Computed values

| Crystal | Space group | Functional | Result |
|---|---|---|---|
| tetragonal Co₂PtSi₆ | I4/mmm, tetragonal | SevenNet-0 (machine-learned potential) | conventional cell volume 249.8 Å³; number of formula units Z 2; volume per atom 13.88 Å³ |
| orthorhombic platinum digermanide | Pnnm, orthorhombic | r2SCAN meta-GGA | unit cell volume (6 atoms) 106.4 Å³ |